Calculated properties

Q: What does r²SCAN give for Ir4Zn3Si in Im-3m, No. 229?
A: The average vacancy-set energy is 1.39 eV.

Task: estimate the r²SCAN+rVV10 result for C17H20Br2O in P21, No. 4.
Answer: electron DOS effective mass 18 m₀, N_C (300 K) 1.9e+21 cm^-3, energy separation between the two lowest conduction bands 0.00 eV, effective mass of a hole (m*_h) 4.1 m₀, hole density-of-states effective mass 6.9 m₀ and effective density of states in the valence band at 300 K 4.6e+20 cm^-3

Q: What does r²SCAN+rVV10 give for Na3Ce3PaS8 in R-3m, No. 166?
A: The electron occupation of the 5d subshell per cerium atom is 1.7, the electron occupation of the 4f subshell per cerium atom is 1.2, the Ce 4f-band center vs. VBM (occupied states) is -0.65 eV, the electron occupation of the 6d subshell per protactinium atom is 2.4, the electron occupation of the 5f subshell per protactinium atom is 1.8 and the Pa 5f-band center vs. VBM (occupied states) is -1.40 eV.

Q: What does HSE give for KRhNpS3 in Cmcm?
A: The calculated bandgap energy is 0.94 eV.

Q: What does r²SCAN+rVV10 give for AlWReO8 in P3m1?
A: The enthalpy of formation is -2.27 eV per atom.

Q: What does r²SCAN give for ScHfTi in P-6m2?
A: The mean imaginary part of the interband dielectric function from 800 to 2500 nm is 26.

Q: What does r²SCAN+rVV10 give for Ba2AgO2Cl in R-3m, No. 166?
A: The cell volume per atom is 25.6 A^3/atom.

Task: estimate the HSE result for GaAlN2 in Pmc21.
Answer: calculated bandgap energy 4.38 eV

Q: What does HISS give for YNiHgGe2 in I-4m2, No. 119?
A: The mean density of states in a window of roughly ±0.2 eV centred on E_F is 0.175 states/eV per atom.

Q: What does r²SCAN give for TiIrGa in P-62m, No. 189?
A: The electron occupation of the 4p subshell per gallium atom is 2.5 and the Ga 4p-band center vs. E_F (occupied states) is -3.67 eV.

Q: What does GGA-PBEsol give for hexagonal trisodium antimonide (pressure: 4 GPa)?
A: The lowest zone-centre optic mode frequency (negative when imaginary) is 51.67 1/cm.

Q: What does r²SCAN give for MgPt2Au in P4/mmm, No. 123?
A: The cell volume per atom is 15.8 A^3/atom.